DFT results

Calculations on Ti2TaRu (P4/mmm) with DFT (r2SCAN) yield an absorption cross section per unit volume of a small sphere in water from 400 to 700 nm of 9.8 μm²/μm³ and an absorption cross section per unit volume of a small sphere in water from 700 to 1350 nm of 4.5 μm²/μm³.
With DFT (r2SCAN), we obtain for Rh3IrPt4 (C2/m, monoclinic) an absorption cross section per unit volume of a small sphere in water from 400 to 700 nm of 7.6 μm²/μm³ and an absorption cross section per unit volume of a small sphere in water from 700 to 1350 nm of 1.5 μm²/μm³.
Calculations on Zr3Tc2Au (P4/mmm, tetragonal) with DFT (r2SCAN) yield an absorption cross section per unit volume of a small sphere in water from 400 to 700 nm of 9.5 μm²/μm³ and an absorption cross section per unit volume of a small sphere in water from 700 to 1350 nm of 4.8 μm²/μm³.
Calculations on CaVRh2 (P4/mmm, tetragonal) with DFT (r2SCAN) yield an absorption cross section per unit volume of a small sphere in water from 400 to 700 nm of 11 μm²/μm³ and an absorption cross section per unit volume of a small sphere in water from 700 to 1350 nm of 4.0 μm²/μm³.
Calculations on V3Sn (Cmcm, orthorhombic) with DFT (r2SCAN) yield an absorption cross section per unit volume of a small sphere in water from 400 to 700 nm of 11 μm²/μm³ and an absorption cross section per unit volume of a small sphere in water from 700 to 1350 nm of 4.2 μm²/μm³.
With DFT (r2SCAN), we obtain for Sc2MgHf2 (P-3m1) an absorption cross section per unit volume of a small sphere in water from 400 to 700 nm of 16 μm²/μm³ and an absorption cross section per unit volume of a small sphere in water from 700 to 1350 nm of 5.6 μm²/μm³.
Calculations on Nb5PdPt4 (P4/mmm, tetragonal) with DFT (r2SCAN) yield an absorption cross section per unit volume of a small sphere in water from 400 to 700 nm of 13 μm²/μm³ and an absorption cross section per unit volume of a small sphere in water from 700 to 1350 nm of 4.0 μm²/μm³.
Calculations on Au4Sb (I4/m, tetragonal) with DFT (r2SCAN) yield an absorption cross section per unit volume of a small sphere in water from 400 to 700 nm of 15 μm²/μm³ and an absorption cross section per unit volume of a small sphere in water from 700 to 1350 nm of 2.9 μm²/μm³.
With DFT (r2SCAN), we obtain for BaRuGa3 (Pm-3m) an absorption cross section per unit volume of a small sphere in water from 400 to 700 nm of 9.6 μm²/μm³ and an absorption cross section per unit volume of a small sphere in water from 700 to 1350 nm of 3.9 μm²/μm³.
Calculations on Ag3Au8In (P2/m, monoclinic) with DFT (r2SCAN) yield an absorption cross section per unit volume of a small sphere in water from 400 to 700 nm of 30 μm²/μm³ and an absorption cross section per unit volume of a small sphere in water from 700 to 1350 nm of 1.3 μm²/μm³.
With DFT (r2SCAN), we obtain for CaNiIn4 (Cmcm, orthorhombic) an absorption cross section per unit volume of a small sphere in water from 400 to 700 nm of 14 μm²/μm³ and an absorption cross section per unit volume of a small sphere in water from 700 to 1350 nm of 3.8 μm²/μm³.
With DFT (r2SCAN), we obtain for Ta3InB2 (P63/mmc) an absorption cross section per unit volume of a small sphere in water from 400 to 700 nm of 12 μm²/μm³ and an absorption cross section per unit volume of a small sphere in water from 700 to 1350 nm of 4.6 μm²/μm³.
Calculations on Ti2NiIr (Fmmm, orthorhombic) with DFT (r2SCAN) yield an absorption cross section per unit volume of a small sphere in water from 400 to 700 nm of 9.5 μm²/μm³ and an absorption cross section per unit volume of a small sphere in water from 700 to 1350 nm of 5.3 μm²/μm³.
Calculations on Ta4NiB (P4/mcc, tetragonal) with DFT (r2SCAN) yield an absorption cross section per unit volume of a small sphere in water from 400 to 700 nm of 13 μm²/μm³ and an absorption cross section per unit volume of a small sphere in water from 700 to 1350 nm of 3.8 μm²/μm³.
With DFT (r2SCAN), we obtain for BaCu3Zn2 (P6/mmm) an absorption cross section per unit volume of a small sphere in water from 400 to 700 nm of 27 μm²/μm³ and an absorption cross section per unit volume of a small sphere in water from 700 to 1350 nm of 3.0 μm²/μm³.
Calculations on TaW (P4/nmm, tetragonal) with DFT (r2SCAN) yield an absorption cross section per unit volume of a small sphere in water from 400 to 700 nm of 12 μm²/μm³ and an absorption cross section per unit volume of a small sphere in water from 700 to 1350 nm of 5.1 μm²/μm³.
With DFT (r2SCAN), we obtain for Ca5Al9 (R-3m) an absorption cross section per unit volume of a small sphere in water from 400 to 700 nm of 14 μm²/μm³ and an absorption cross section per unit volume of a small sphere in water from 700 to 1350 nm of 5.6 μm²/μm³.
Calculations on ordered Ba0.5Sr0.5Ga (P4/mmm, tetragonal) with DFT (r2SCAN) yield an absorption cross section per unit volume of a small sphere in water from 400 to 700 nm of 28 μm²/μm³ and an absorption cross section per unit volume of a small sphere in water from 700 to 1350 nm of 7.0 μm²/μm³.
Calculations on InBi2 (I4/mmm, tetragonal) with r2SCAN+rVV10 yield an absorption cross section per unit volume of a small sphere in water from 400 to 700 nm of 8.3 μm²/μm³ and an absorption cross section per unit volume of a small sphere in water from 700 to 1350 nm of 3.0 μm²/μm³.
With DFT (r2SCAN), we obtain for Au6GaSn2 (C2/m, monoclinic) an absorption cross section per unit volume of a small sphere in water from 400 to 700 nm of 15 μm²/μm³ and an absorption cross section per unit volume of a small sphere in water from 700 to 1350 nm of 3.6 μm²/μm³.
With DFT (r2SCAN), we obtain for MgPd2Al3 (P6/mmm, hexagonal) an absorption cross section per unit volume of a small sphere in water from 400 to 700 nm of 21 μm²/μm³ and an absorption cross section per unit volume of a small sphere in water from 700 to 1350 nm of 3.2 μm²/μm³.
Calculations on Y2Rh6BC (Fm-3m, cubic) with DFT (r2SCAN) yield an absorption cross section per unit volume of a small sphere in water from 400 to 700 nm of 11 μm²/μm³ and an absorption cross section per unit volume of a small sphere in water from 700 to 1350 nm of 2.6 μm²/μm³.
With DFT (r2SCAN), we obtain for ZrNb5Mo6 (Immm, orthorhombic) an absorption cross section per unit volume of a small sphere in water from 400 to 700 nm of 12 μm²/μm³ and an absorption cross section per unit volume of a small sphere in water from 700 to 1350 nm of 3.8 μm²/μm³.
With DFT (r2SCAN), we obtain for Ca5Mg4Rh4 (I4/m, tetragonal) an absorption cross section per unit volume of a small sphere in water from 400 to 700 nm of 22 μm²/μm³ and an absorption cross section per unit volume of a small sphere in water from 700 to 1350 nm of 5.8 μm²/μm³.